According to r²SCAN+rVV10, orthorhombic (SF₃)(BF₄) (P2₁2₁2₁, orthorhombic) has a magnetization M of 0.00 μ_B/atom.
According to r²SCAN+rVV10, ottemannite Sn₂S₃ has a mean on-site interatomic force constant (IFC) for Sn of 126 N/m and a mean on-site interatomic force constant (IFC) for S of 113 N/m.
At the r²SCAN+U+rVV10 level, dittmarite-type NH₄CoPO₄·H₂O (remark: elastically unstable) shows a crystal density of 2.72 g/cm³. In the lab, it shows a density of 2.66 g/cm³ (orthorhombic).
According to RPBE, monoclinic CuSn₂Sb₃ (Cc, monoclinic) (remark: −0.21 eV on another face) has a ΔE_H* − ΔE_OH* from RPBE of 0.09 eV.
According to r²SCAN+U, Li4Mn3Ti3Sn2O16 (Cm) has a mean atomic volume of 10.8 A^3/atom.
According to r2SCAN meta-GGA, orthorhombic GaSbO₃ (Pcca, orthorhombic) has an E above hull of 66 meV per atom, a cohesive energy E_c of 4.46 eV/atom, a crystal density of 5.94 g/cm³ and a ΔH_f (incl. SOC) of -1.674 eV/atom.
At the r2SCAN meta-GGA level, orthorhombic ordered Sn₀.₇₅Ge₀.₂₅O₂ (Immm, orthorhombic) shows a main component V_zz of the EFG tensor at Ge of 4.21 ×10²¹ V/m², a Ge quadrupolar asymmetry parameter η_Q of 0.89, a size of the Ge NMR quadrupolar coupling C_Q of 19.9 MHz and a highest ν_NQR(Ge) of 3.10 MHz.
According to optB88-vdW, Y3AuCu2 (P4/mmm) has a mean atomic volume of 21.6 A^3/atom.